DFT results

crystal & symmetry & system & functional & net spin moment [μB/atom] \\
\hline
murashkoite (FeP) & - & - & DFT (r2SCAN) & 0.00 \\
FeMgZr$_{2}$ & P4/mmm, tetragonal & - & DFT (r2SCAN) & 0.08 \\
O$_{13}$P$_{2}$V$_{4}$ & P1, triclinic & - & r²SCAN+U & 0.21 \\
Ti3Zn2In2 & Cmmm & - & DFT (r2SCAN) & 0.00 \\
CrHf$_{2}$Mn$_{3}$ & R$\bar{3}$m, rhombohedral & +1.2% biaxial strain parallel to (10$\bar{1}$0) & DFT-PBEsol & 0.31 \\
MnPt$_{8}$Zn$_{2}$ & C2/m, monoclinic & - & DFT (r2SCAN) & 0.00 \\
LiCuIn2Te4 & I-4 & - & r²SCAN+rVV10 & 0.00 \\
InPSeZn & R3m, rhombohedral & - & r²SCAN+rVV10 & 0.00 \\
FeIn$_{5}$Ti & P4/mmm, tetragonal & - & DFT (r2SCAN) & 0.00 \\
V8Mn2Fe & C2/m & - & DFT (r2SCAN) & 0.02 \\
Fe3Co4Pt3 & P3m1 & - & HSEsol & 1.81 \\
RuPt7 & Fm-3m & - & DFT (r2SCAN) & 0.00 \\
CaV3O7 & Pnma & - & r²SCAN+U & 0.00 \\
NiPt$_{4}$V$_{3}$ & Pmmm, orthorhombic & - & DFT (r2SCAN) & 0.00 \\
La2Ni2O5 & C2/c & - & TM & 0.22 \\
Co8N & Fm-3m & - & DFT (r2SCAN) & 1.49 \\